Computed values

Task: estimate the DFT (r2SCAN) result for gadolinium yttrium gallium oxide (GdY17Ga6O36) (P1) (remark: the magnetic order is undecided).
Answer: total magnetic moment 7.00 μB per formula unit

Q: What does DFT (r2SCAN) give for RaAg3(PO4)2 (C2/m)?
A: The total spin moment is 0.00 μB/formula unit.

Q: What does DFT (r2SCAN) give for tricobalt boride (Pnma)?
A: The total spin moment is 4.13 μB/formula unit.

Task: estimate the DFT (r2SCAN) result for thorium protactinium oxide (ThPa4O10) (R-3m).
Answer: magnetic moment per formula unit 0.00 μB

Q: What does LAK give for MnFe2Ni9 (Cmmm) (remark: another spin order may be lower)?
A: The magnetic moment per formula unit is 16.41 μB.

Task: estimate the DFT (PBEsol) result for copper cadmium zinc oxide (Cu16Cd7ZnO32) (I-4).
Answer: net moment per formula unit 0.00 μB

Task: estimate the BEEF-vdW result for intermetallic V5Co8 (R-3m).
Answer: total magnetic moment per formula unit 2.14 μB

Q: What does DFT (r2SCAN) give for manganese palladium telluride (Mn2PdTe4) (C2/m)?
A: The net magnetic moment per f.u. is 0.00 Bohr magnetons.

Task: estimate the PBEsol+SOC result for silver manganese gallium telluride (AgMn2GaTe4) (I-42m) (remark: not the ground state).
Answer: net magnetic moment per f.u. 9.91 Bohr magnetons

Task: estimate the DFT (PBE) result for NiAs-type CrTe (P63/mmc).
Answer: total magnetic moment 3.9 μB per formula unit

Task: estimate the DFT (r2SCAN) result for cadmium chromium selenide (CdCrSe2) (R3m) (remark: another spin order may be lower).
Answer: total magnetic moment 4.0 μB per formula unit

Task: estimate the r²SCAN+rVV10 result for promethium selenide (Pm2Se5) (Cmcm) (remark: 4f moments left out).
Answer: total spin moment per formula unit 0.00 μB

Task: estimate the DFT (r2SCAN) result for YAu2 (I4/mmm).
Answer: magnetic moment 0.00 μB per formula unit

Q: What does DFT (r2SCAN) give for tungsten molybdenum boride (WMoB4) (P-6m2)?
A: The total spin moment is 0.00 μB per formula unit.

Q: What does DFT (r2SCAN) give for lithium metathiogermanate (Cmc21)?
A: The net magnetic moment per f.u. is 0.00 Bohr magnetons.

Task: estimate the DFT (PBE) result for intermetallic RuFe2Pd (P4/mmm) (remark: doubtful).
Answer: net moment 0.00 μB/formula unit